Simulation summary

Mn₃Co (space group Immm) | DFT-r2SCAN | main component Vzz of the EFG tensor at Co 1.53 ×10²¹ V/m² | η of the EFG at Co 0.92 | Co quadrupolar coupling constant CQ (absolute value) 15.5 MHz | highest zero-field quadrupole resonance frequency of the Co nuclei 3.02 MHz
ZnGa₂Te₃Se (space group P1) | r2SCAN+rVV10 | main component Vzz of the EFG tensor at Zn 0.62 ×10²¹ V/m² | η of the EFG at Zn 0.49 | Zn quadrupolar coupling constant CQ (absolute value) 1.84 MHz | highest zero-field quadrupole resonance frequency of the Zn nuclei 0.528 MHz | main component Vzz of the EFG tensor at Se -19.8 ×10²¹ V/m² | η of the EFG at Se 0.54
CaGa2Al (space group Cmcm) | DFT-r2SCAN | main component Vzz of the EFG tensor at Ca 1.17 ×10²¹ V/m² | η of the EFG at Ca 0.46 | Ca quadrupolar coupling constant CQ (absolute value) 1.16 MHz | highest zero-field quadrupole resonance frequency of the Ca nuclei 0.242 MHz | main component Vzz of the EFG tensor at Ga 3.05 ×10²¹ V/m² | η of the EFG at Ga 0.56
Hf3Ir3GaGe2 (space group P-62m) | DFT-r2SCAN | main component Vzz of the EFG tensor at Ga -7.90 ×10²¹ V/m² | η of the EFG at Ga 0.00